Calculated properties

At the PBEsol level, monoclinic CuAl (P2/m) shows a unit-cell volume of 78.99 Å³ and a number of atoms in the cell of 6.
According to r²SCAN, cubic Mg6HfO8 (Fm-3m) has a unit-cell volume of 628.2 Å³ and a number of formula units Z of 4.
According to r²SCAN, Li3Ca4IrN4 (Pmmm) has a conventional cell volume of 188.5 Å³, a number of atoms in the cell of 12 and a volume per atom of 15.71 Å³.
At the PET-OMAD-S (machine-learned potential) level, Ta4IrRhAl6 (P-3m1) shows a volume of the unit cell of 181.3 Å³ and a number of formula units Z of 1.
According to r²SCAN+rVV10, triclinic USe2Br2 (P-1) has a cell volume V (10 atoms) of 311.3 Å³.
At the MS0 level, cubic CrCd3 (Pm-3m) (remark: not the ground state) shows a cell volume of 77.67 Å³ and a number of formula units Z of 1.
According to PBEsol, tetragonal Mn3Fe3PtCo (P4mm) (remark: doubtful) has a unit cell volume of 88.39 Å³, a number of formula units Z of 1 and a volume per atom of 11.05 Å³.
According to AM05, monoclinic AuZrAsO5 (C2/c) has a unit-cell volume of 479.0 Å³ and a number of atoms in the cell of 32.
At the PBE level, trigonal HfZr3Ru2N6 (P-3m1) shows a unit cell volume of 143.5 Å³, a number of formula units Z of 1 and a volume per atom of 11.96 Å³.
According to MACE-MPA-0 (machine-learned potential), orthorhombic BiTaO4 (Cmmm) has a unit cell volume (12 atoms) of 174.7 Å³.
According to PET-OMat-S (machine-learned potential), cubic perovskite CaMnO3 (remark: not the ground state) has a volume of the unit cell of 54.77 Å³, a number of atoms in the cell of 5 and a volume per atom of 10.95 Å³.
According to PBE+U, NaNi2O3 (C2/m) has a cell volume of 238.1 Å³ and a number of atoms in the cell of 24.
According to r²SCAN+rVV10, tetragonal InAlSi2Se4S2 (I4/mcm) has a cell volume of 1115 Å³ and a number of atoms in the cell of 40.
According to SevenNet-l3i5 (machine-learned potential), rhombohedral WPb3S4Se4 (R3m) (remark: doubtful: it relaxed to a cell whose proportions differ from the given one's by over 8%) has a unit cell volume (hexagonal axes, 36 atoms) of 1101 Å³.
At the r²SCAN level, orthorhombic Lu2ZnSi2 (Immm) shows a volume of the conventional unit cell of 187.6 Å³ and a number of atoms in the cell of 10.
According to HSE06, triclinic Mg4CdHgS6 (P1) has a unit cell volume of 283.2 Å³ and a number of formula units Z of 1.
According to PBE, tetragonal Nb4N3 has a conventional cell volume (Z = 2) of 167.5 Å³.
At the SCAN+rVV10 level, RbNaS (P-6m2) shows a cell volume (3 atoms) of 87.24 Å³ and a volume per atom of 29.08 Å³.
At the r²SCAN+rVV10 level, orthorhombic Sr3MgIn (Cmcm) shows a conventional cell volume of 762.6 Å³ and a number of atoms in the cell of 20.
At the r²SCANh level, tetragonal MnCrO4 (I4_1/a) shows a cell volume (Z = 8) of 442.1 Å³ and a volume per atom of 9.210 Å³.
According to r²SCAN, orthorhombic Ba4CuInBi4 (Pna2_1) has a volume of the unit cell (Z = 4) of 1588 Å³.
According to r²SCAN, hexagonal Mg2Co12As7 (P-6) has a cell volume V of 269.0 Å³ and a number of atoms in the cell of 21.
At the HISS level, hexagonal TiMo3Ru4 (P-6m2) shows a unit-cell volume (8 atoms) of 113.4 Å³.
At the PBEsol level, NbAgIn (Cmcm) shows a cell volume V of 220.5 Å³ and a number of atoms in the cell of 12.
According to r²SCAN, Sr6Pd5 (Immm) has a unit cell volume (Z = 2) of 614.7 Å³.
At the r²SCAN level, tetragonal SrLa2S2F4 (I4/mmm) shows a cell volume V (18 atoms) of 325.8 Å³ and a volume per atom of 18.10 Å³.
According to optB88-vdW, cubic TlBr (Pm-3m) has a unit cell volume of 64.44 Å³ and a number of atoms in the cell of 2.
According to BLYP, L10 PtHg has a unit-cell volume of 38.98 Å³ and a number of atoms in the cell of 2.
At the MACE-MPA-0 (machine-learned potential) level, HfRuVSi2 (I-4m2) shows a cell volume (Z = 2) of 152.2 Å³.
According to WC, CrN2 (P-6m2) has a unit cell volume of 23.15 Å³ and a number of atoms in the cell of 3.
According to r²SCAN, B2AsN (P-4m2) has a cell volume (4 atoms) of 38.17 Å³.
According to PBE0, CrC6O6 (Pnma) has a volume of the conventional unit cell (Z = 4) of 991.6 Å³.